Computed values

With r2SCAN+rVV10, we obtain for monoclinic SrGa2BiAs [Pm, #6] a unit cell volume of 522.4 Å³ and a number of formula units Z of 4. With r2SCAN, we obtain for hexagonal Hf2Ta2B2C3 [P-6m2, #187] a unit cell volume of 197.5 Å³ and a number of atoms in the cell of 18. Calculations on pyrite-type germanium dioxide with LAK yield a unit cell volume (Z = 4) of 105.2 Å³. With r2SCAN+rVV10, we obtain for orthorhombic In2Te3 (indium(III) telluride) [Imm2, #44] a unit cell volume (10 atoms) of 360.3 Å³ and a volume per atom of 36.03 Å³. Calculations on monoclinic FePtGeSi [P21, #4] with PET-OMat-S (machine-learned potential) yield a unit cell volume of 111.7 Å³ and a number of atoms in the cell of 8. Calculations on orthorhombic Ti2NbVSi8 [Pmm2, #25] with PET-OMat-S (machine-learned potential) yield a unit cell volume of 170.8 Å³, a number of atoms in the cell of 12 and a volume per atom of 14.23 Å³. With r2SCAN, we obtain for pre-perovskite lead titanate [I4/m, #87] a unit cell volume of 588.4 Å³, a number of atoms in the cell of 40 and a volume per atom of 14.71 Å³. With r2SCAN+U+rVV10, we obtain for tetragonal KCr2F6 [I-4m2, #119] a unit cell volume of 253.4 Å³, a number of formula units Z of 2 and a volume per atom of 14.08 Å³. With PBEsol, we obtain for hexagonal Ni2InSn [P63/mmc, #194] a unit cell volume (8 atoms) of 125.8 Å³. Calculations on orthorhombic Mo2Mn6P3 [Pmmn, #59] with r2SCAN yield a unit cell volume of 280.5 Å³ and a number of formula units Z of 2. Calculations on rhombohedral Ca4Pt2Pd [R-3m, #166] with SOGGA11 yield a unit cell volume (hexagonal axes, 21 atoms) of 535.0 Å³. Calculations on tetragonal AlN (aluminum nitride) [P42/mnm, #136] with LDA yield a unit cell volume of 85.63 Å³ and a number of formula units Z of 4. Calculations on hexagonal TiVNi6 [P63/mmc, #194] with r2SCAN yield a unit cell volume (16 atoms) of 178.9 Å³ and a volume per atom of 11.18 Å³. With r2SCAN+D3(BJ), we obtain for tetragonal BiF5 (bismuth pentafluoride) [I4/m, #87] a unit cell volume of 173.4 Å³ and a number of atoms in the cell of 12. Calculations on orthorhombic BNH5Br [Cmc21, #36] with HSE06+D3 yield a unit cell volume of 352.1 Å³ and a number of atoms in the cell of 32. With r2SCAN, we obtain for monoclinic BaYInO4 [P21/c, #14] a unit cell volume (Z = 4) of 429.8 Å³. With r2SCAN, we obtain for tetragonal Hf4GaP [P4/mcc, #124] a unit cell volume of 222.5 Å³ and a number of formula units Z of 2. Calculations on zinc blende magnesium selenide [F-43m, #216] with optB88-vdW yield a unit cell volume (Z = 4) of 216.7 Å³ and a volume per atom of 27.08 Å³. Calculations on orthorhombic GeSi2 [Fddd, #70] with PBEsol yield a unit cell volume (24 atoms) of 383.2 Å³ and a volume per atom of 15.97 Å³. Calculations on Sc2O3 [R-3c] with CHGNet 0.3.0 (machine-learned potential) yield a unit cell volume (hexagonal axes) of 357.5 Å³, a number of atoms in the cell of 30 and a volume per atom of 11.92 Å³. With HSE06, we obtain for LiPO3 [P-1] a unit cell volume (50 atoms) of 565.5 Å³. With r2SCAN, we obtain for PrMgCu2 [P63/mmc] a unit cell volume of 160.2 Å³, a number of formula units Z of 2 and a volume per atom of 20.02 Å³. Calculations on tetragonal Ga2PBi [I-42d, #122] with PET-OMAD-S (machine-learned potential) yield a unit cell volume of 399.5 Å³ and a number of atoms in the cell of 16. With LDA, we obtain for monoclinic ordered HgGeP1.5Sb0.5 [C2, #5] a unit cell volume (16 atoms) of 375.2 Å³. Calculations on CsPt2SnGe [I4mm] with PBEsol yield a unit cell volume (Z = 2) of 258.2 Å³. With r2SCAN, we obtain for tetragonal IrCoSi4 [P4/mmm, #123] a unit cell volume of 82.67 Å³ and a number of formula units Z of 1. Calculations on monoclinic Li(H2SeO3)(HSeO3) (lithium trihydrogen selenite) [Pc, #7] with SCAN yield a unit cell volume (Z = 2) of 255.6 Å³. With SevenNet-l3i5 (machine-learned potential), we obtain for CaMg2N2 [P-3m1] a unit cell volume (Z = 1) of 67.11 Å³. Calculations on Na5Cm4Si4O16F [I-4] with r2SCAN yield a unit cell volume of 771.0 Å³ and a number of atoms in the cell of 60. With SevenNet-0 (machine-learned potential), we obtain for CsCl-type ZnGd a unit cell volume of 47.27 Å³, a number of atoms in the cell of 2 and a volume per atom of 23.63 Å³. Calculations on orthorhombic Mg3GaSn4 [Pmmm, #47] with SevenNet-l3i5 (machine-learned potential) yield a unit cell volume (Z = 1) of 194.1 Å³. With PBEsol, we obtain for tetragonal In2MnZrTe4 [I-42m, #121] a unit cell volume of 471.6 Å³ and a number of formula units Z of 2.